Calculated properties

Formula, Space group, Theory, Result, expt.
K2SnGeSb2, R3m, r²SCAN+rVV10, density-of-states mass of the electrons 0.13 mₑ; electron mass in the lightest direction 0.09 mₑ; electron mass in the heaviest direction 0.39 mₑ; electrons' distance to the next band at their edge 1.22 eV; density-of-states mass of the holes 1.07 mₑ; hole mass in the lightest direction 0.15 mₑ, -
α-PdCl₂, "Pnnm, no. 58", r²SCAN+rVV10, density-of-states mass of the electrons 2.17 mₑ; electron mass in the lightest direction 0.46 mₑ; electron mass in the heaviest direction 6.42 mₑ; electrons' distance to the next band at their edge 0.60 eV; density-of-states mass of the holes 3.26 mₑ; hole mass in the lightest direction 1.67 mₑ, -
elpasolite Cs₂NaBiBr₆, -, r²SCAN+rVV10, density-of-states mass of the electrons 1.22 mₑ; electron mass in the lightest direction 0.47 mₑ; electron mass in the heaviest direction 0.47 mₑ; electrons' distance to the next band at their edge 1.19 eV; density-of-states mass of the holes 7.51 mₑ; hole mass in the lightest direction 2.35 mₑ, -
Ruddlesden-Popper Ba₂SnO₄, "I4/mmm, no. 139", r²SCAN, density-of-states mass of the electrons 0.40 mₑ; electron mass in the lightest direction 0.40 mₑ; electron mass in the heaviest direction 0.43 mₑ; electrons' distance to the next band at their edge 1.34 eV; density-of-states mass of the holes 5.85 mₑ; hole mass in the lightest direction 1.66 mₑ, -
Hg2GeSe4, Pc, r²SCAN+rVV10, density-of-states mass of the electrons 0.10 mₑ; electron mass in the lightest direction 0.10 mₑ; electron mass in the heaviest direction 0.12 mₑ; electrons' distance to the next band at their edge 0.79 eV; density-of-states mass of the holes 0.76 mₑ; hole mass in the lightest direction 0.26 mₑ, -
matlockite-type BiOI, -, r²SCAN+D4, "density-of-states mass of the electrons 0.82 mₑ; electrons' least distance to the next band, among the states near their edge 0.62 eV; electron mass in the lightest direction 0.21 mₑ; electron mass in the heaviest direction 31.12 mₑ; electrons' distance to the next band at their edge 0.73 eV; density-of-states mass of the holes 3.90 mₑ", -
SrInGaP2, P63mc, r²SCAN, density-of-states mass of the electrons 0.16 mₑ; electron mass in the lightest direction 0.16 mₑ; electron mass in the heaviest direction 0.18 mₑ; electrons' distance to the next band at their edge 0.36 eV; density-of-states mass of the holes 0.29 mₑ; hole mass in the lightest direction 0.08 mₑ, -
double perovskite Sr₂ZnTeO₆, "I4/m, no. 87", r²SCAN, density-of-states mass of the electrons 0.347 mₑ; electron mass in the lightest direction 0.332 mₑ; electron mass in the heaviest direction 0.364 mₑ; electrons' distance to the next band at their edge 3.79 eV; density-of-states mass of the holes 3.58 mₑ; hole mass in the lightest direction 1.648 mₑ, -
CsCl-type CsI, -, r²SCAN+rVV10, density-of-states mass of the electrons 0.96 mₑ; electron mass in the lightest direction 0.55 mₑ; electron mass in the heaviest direction 0.55 mₑ; electrons' distance to the next band at their edge 0.00 eV; density-of-states mass of the holes 3.67 mₑ; hole mass in the lightest direction 1.16 mₑ, "electron mass 0.96 m_e (CsCl type, polaron mass)"
cubic Ac₂ZnGeO₆, "Fm3̄m, no. 225", r²SCAN, density-of-states mass of the electrons 0.29 mₑ; electron mass in the lightest direction 0.30 mₑ; electron mass in the heaviest direction 0.30 mₑ; electrons' distance to the next band at their edge 0.80 eV; density-of-states mass of the holes 7.13 mₑ; hole mass in the lightest direction 1.17 mₑ, -
rhombohedral TlBO₃, "R3̄c, no. 167", r²SCAN, density-of-states mass of the electrons 0.37 mₑ; electron mass in the lightest direction 0.29 mₑ; electron mass in the heaviest direction 0.61 mₑ; electrons' distance to the next band at their edge 3.44 eV; density-of-states mass of the holes 4.25 mₑ; hole mass in the lightest direction 1.26 mₑ, -
orthorhombic RbICl₂, "Pnma, no. 62", r²SCAN+rVV10, density-of-states mass of the electrons 4.63 mₑ; electron mass in the lightest direction 1.58 mₑ; electron mass in the heaviest direction 4.82 mₑ; electrons' distance to the next band at their edge 0.16 eV; density-of-states mass of the holes 6.66 mₑ; hole mass in the lightest direction 2.16 mₑ, -